Calculated properties

YZrZn$_2$ (Fm$\bar{3}$m, no. 225) by WC → formation energy from the elements -0.2 eV atom⁻¹
NbAl$_{12}$ (Im$\bar{3}$, no. 204) by r2SCAN → formation energy from the elements -0.1 eV atom⁻¹
Ga$_4$N$_3$F$_3$ (Cm, no. 8) by WC → formation energy from the elements -1.3 eV atom⁻¹
Zn$_2$Ta$_2$NF$_{11}$ (I4/mmm, no. 139) by HSE06 → formation energy from the elements -2.8 eV atom⁻¹
NbV$_5$In$_2$ (P$\bar{4}$m2, no. 115) by r2SCAN → formation energy from the elements 0.0 eV atom⁻¹
LaTiSbO6 (P312) by r2SCAN+U → formation energy from the elements -2.9 eV atom⁻¹
ZnInAlSe4 (I-4) by r2SCAN+rVV10 → formation energy from the elements -0.9 eV atom⁻¹
Pd$_5$Zn$_4$Al (P4/mmm, no. 123) by optB88-vdW (remark: doubtful: it includes the strain energy of another functional's geometry) → formation energy from the elements -0.6 eV atom⁻¹
GaB31N32 (Imm2) by HSE06+D3 → formation energy from the elements -1.3 eV atom⁻¹
Zn2GaSbN4 (Pna21) by r2SCAN+rVV10 → formation energy from the elements -0.2 eV atom⁻¹
AgRhS$_2$ (P2$_1$/m, no. 11) by r2SCAN+rVV10 → formation energy from the elements -0.5 eV atom⁻¹
CdZnGa$_3$As$_3$S$_2$ (Cm, no. 8) by HSEsol → formation energy from the elements -0.6 eV atom⁻¹